Computed values

Zr-site Ca (CaZr) in melt-quenched amorphous ZrO2 was studied in hybrid DFT (HSE06) (remark: this method failed its lab check; a learned potential made the glass), where its σ of ε(0/-1) − E_VBM over sites equals 0.27 eV, its σ of ε(-1/-2) − E_VBM over sites equals 0.22 eV and its σ of ε(0/-2) − E_VBM over sites equals 0.19 eV.
C on O's site in amorphous MgAl2O4 was studied in hybrid DFT (HSE06) (remark: this method failed its lab check; a learned potential made the glass), where its σ of ε(+2/+1) − E_VBM over sites equals 0.42 eV, its σ of ε(+1/0) − E_VBM over sites equals 0.45 eV, its σ of ε(0/-1) − E_VBM over sites equals 0.63 eV, its σ of ε(-1/-2) − E_VBM over sites equals 0.24 eV, its σ of ε(+2/0) − E_VBM over sites equals 0.36 eV and its σ of ε(+1/-1) − E_VBM over sites equals 0.39 eV.
N-site S (SN) in melt-quenched amorphous SiN1.333 was studied in hybrid DFT (HSE06) (remark: this method failed its lab check in oxides; a learned potential made the glass; the carrier often lies away from the defect), where its σ of ε(+2/+1) − E_VBM over sites equals 0.22 eV and its σ of ε(+1/0) − E_VBM over sites equals 0.41 eV.
Within hybrid DFT (HSE06), Ta-site Yb (YbTa) in melt-quenched amorphous Ta2O5 (remark: this method failed its lab check; a learned potential made the glass) is found to have a σ of ε(0/-1) − E_VBM over sites of 0.18 eV, a σ of ε(-1/-2) − E_VBM over sites of 0.17 eV and a σ of ε(0/-2) − E_VBM over sites of 0.12 eV.
Within hybrid DFT (HSE06), Si-site Ag (AgSi) in melt-quenched amorphous Hf2Si2N2O5 (remark: this method failed its lab check in oxides; a learned potential made the glass; the carrier often lies away from the defect) is found to have a σ of ε(-1/-2) − E_VBM over sites of 0.45 eV and a σ of ε(-1/-3) − E_VBM over sites of 0.19 eV.